DFT (r2SCAN) gives Hf4MnIn3 in P4/mmm a logarithmic derivative of the magnetic moment with respect to volume of 1.25 and a hydrostatic bulk modulus of 103 GPa.

r2SCAN+rVV10 gives La2YAs2 in P4/mbm a logarithmic derivative of the magnetic moment with respect to volume of 2.09 and a hydrostatic bulk modulus of 70.0 GPa.